{"compound": "Au2Ca2Ba", "space_group": "Cmc21", "method": "WC", "D(E) averaged from about 0.4 eV below to about 0.4 eV above E_F [states/eV per atom]": 0.664}
{"compound": "Ga6NP4As", "space_group": "P3m1", "method": "SevenNet-l3i5 (machine-learned potential)", "average volume per atom [Å3/atom]": 19.6}
{"compound": "alpha-elemental boron", "method": "r²SCAN", "compression modulus [GPa]": 215, "observed": "B (β, R-3m): bulk modulus 170 GPa"}
{"compound": "silver hexathiohypodiphosphate (Ag2PS3)", "space_group": "P21/c", "method": "HSE", "theoretical VBM–CBM gap [eV]": 2.99}
{"compound": "Al7Cu2Sr3", "space_group": "R-3m", "method": "r²SCAN", "avg. Bader charge (Sr) [e]": 1.24, "avg. Bader charge (Cu) [e]": -1.61, "avg. Bader charge (Al) [e]": -0.07}
{"compound": "rock-salt yttrium monosulphide", "space_group": "Fm-3m", "method": "r²SCAN", "average Bader volume per Y atom [Å³]": 15.3, "average Bader volume per S atom [Å³]": 26.9}
{"compound": "Ba2MnUTe5", "space_group": "Cmc21", "method": "r2SCAN+rVV10", "Mn magnetic moment [μB]": 4.27, "U magnetic moment [μB]": 2.29}
{"compound": "NiCrSi", "space_group": "Pnma", "method": "r²SCAN", "intraband plasma frequency [eV]": 1.88, "root-mean-square Fermi velocity [×10⁵ m/s]": 1.92, "product of resistivity and mean free path [×10⁻¹⁶ Ω m²]": 30.1, "smallest principal plasma frequency [eV]": 1.29, "highest plasma frequency ω_p in any direction [eV]": 2.69, "figure of merit ρλ along the optimal transport axis [×10⁻¹⁶ Ω m²]": 15.4}